Lu₂C (lutetium carbide) (space group No. 164) by GGA-PBEsol -> unit-cell volume 60.28 Å³, number of atoms in the cell 3
intermetallic FeCoAl₂ (space group No. 123) by EAM (force field) -> unit-cell volume (Z = 1) 52.69 Å³
K₅Li₅Tl₂Ba₅Zn₆GeF₃₆ (space group No. 8) by r2SCAN meta-GGA -> unit-cell volume 1630 Å³, number of atoms in the cell 120
NbP (niobium phosphide) (space group No. 216) by GGA-PBE -> unit-cell volume (Z = 4) 173.6 Å³
intermetallic Sc₂Au₂Sn (space group No. 127) by r2SCAN meta-GGA -> unit-cell volume 203.5 Å³, number of formula units Z 2
W7Si3 (space group I422) by r2SCAN meta-GGA -> unit-cell volume (60 atoms) 881.4 Å³
Cd₂GeSe₄ (space group No. 121) by PET-MAD-S 1.6 (machine-learned potential) -> unit-cell volume (14 atoms) 401.3 Å³
Rh3Ga (space group I4/mmm) by PET-MAD-S 1.6 (machine-learned potential) -> unit-cell volume 109.7 Å³, number of atoms in the cell 8
InHgBi₂As₂ (indium mercury bismuth arsenide) (space group No. 6) by optPBE-vdW -> unit-cell volume (Z = 1) 176.9 Å³
intermetallic LaIrCd (space group No. 63) by r2SCAN meta-GGA -> unit-cell volume 289.1 Å³, number of formula units Z 4
Pb₂CdZnO₂S₂ (space group No. 156) by LDA+U -> unit-cell volume 153.5 Å³, number of formula units Z 1
Ba2OsH6 (space group Fm-3m) by GGA-PBE -> unit-cell volume (Z = 4) 527.8 Å³